We ran r2SCAN+rVV10 on glassy Si-Al-O-N (cation ratio Si:Al = 95:5, N/(N+O) = 0.85) (remark: a learned potential made the glass) and found that its specific mass is 2.96 g/cm^3.
When Ag$_4$ZnCdO$_8$ (F$\bar{4}$3m) is calculated with DFT-r2SCAN, the volumetric mass density is 6.700 g/cm^3, the avg. NN distance r$_{NN}$ is 2.100 Å, the unit-cell edge length a is 9.008 Å and the average nearest-neighbor distance at the 6-coordinate Ag site is 2.171 Å.
When Ti$_9$Ta$_3$Sn$_6$C$_8$ (Pm) is calculated with DFT-r2SCAN, the volumetric mass density is 7.91 g/cm^3, the energy relative to competing phases is 8 meV/atom, the energy of cohesion is 6.39 eV atom⁻¹ and the total density of states (TDOS) at E$_F$ is 0.38 per eV per atom.
When SrBiCoSbO6 (R3) is calculated with r2SCAN+U, the volumetric mass density is 7.31 g/cm^3 and the energy relative to competing phases is 20 meV/atom.
We ran DFT-r2SCAN on MgRu$_2$O$_6$ (P$\bar{3}$1m) and found that its volumetric mass density is 5.44 g/cm^3, its energy relative to competing phases is 50 meV/atom and its energy of cohesion is 4.96 eV atom⁻¹.
We ran DFT-r2SCAN on Hf$_2$GeO$_2$ (Imma) (no spin) and found that its volumetric mass density is 9.64 g/cm^3, its energy of cohesion is 6.96 eV atom⁻¹ and its total density of states (TDOS) at E$_F$ is 0.172 per eV per atom.
When Cr$_2$RuSb$_6$ (Pnnm) is calculated with r2SCAN+rVV10, the volumetric mass density is 7.71 g/cm^3, the energy relative to competing phases is 29 meV/atom, the energy of cohesion is 3.58 eV atom⁻¹ and the total density of states (TDOS) at E$_F$ is 0.20 per eV per atom.
We ran r2SCAN+rVV10 on glassy LaNbZrBiO$_x$ (La:Nb:Zr:Bi = 32:28:28:12) (remark: a learned potential made the glass) and found that its specific mass is 5.97 g/cm^3.
We ran DFT-r2SCAN on a-Fe–Ti–B (68 at.% Fe, 15 at.% Ti and 17 at.% B) (remark: a learned potential made the glass) and found that its gravimetric density is 6.861 g/cm^3, its average coordination number is 12.235, its bond length (mean) is 2.533 Å and its formation energy E$_f$ is -0.038 eV atom⁻¹.
We ran r2SCAN+rVV10 on amorphous Zr47Hf29Y19Ti5 oxide (remark: a learned potential made the glass) and found that its specific mass is 6.62 g/cm^3.
We ran DFT-r2SCAN on Nb$_{14}$IrAl$_6$C$_7$ (P6$_3$/m) and found that its volumetric mass density is 7.07 g/cm^3, its energy relative to competing phases is 71 meV/atom, its energy of cohesion is 6.71 eV atom⁻¹ and its total density of states (TDOS) at E$_F$ is 0.41 per eV per atom.
We ran optB86b-vdW on NaGeN (Pnma) and found that its volumetric mass density is 3.92 g/cm^3 and its energy relative to competing phases is 65 meV/atom.
We ran DFT-r2SCAN on LaZn$_7$ (Immm) and found that its volumetric mass density is 7.06 g/cm^3.
When amorphous W74N21Al5 is calculated with DFT-r2SCAN (remark: a learned potential made the glass), the specific mass is 16.2 g/cm^3.
When HfZr2Al12C12 (P-3m1) is calculated with DFT-r2SCAN, the volumetric mass density is 4.33 g/cm^3, the energy relative to competing phases is 14 meV/atom, the energy of cohesion is 6.04 eV atom⁻¹ and the total density of states (TDOS) at E$_F$ is 0.11 per eV per atom.
When Sc$_2$CoP (Amm2) is calculated with DFT-r2SCAN, the volumetric mass density is 4.46 g/cm^3, the energy relative to competing phases is 36 meV/atom, the energy of cohesion is 4.99 eV atom⁻¹ and the total density of states (TDOS) at E$_F$ is 0.44 per eV per atom.